DFT results

formula, symmetry, functional, magnetic moment [μB/formula unit]
AlSrBO4, I-4, r²SCAN, 0.00
PdGeSb2S6, P-1, r2SCAN+rVV10, 0.00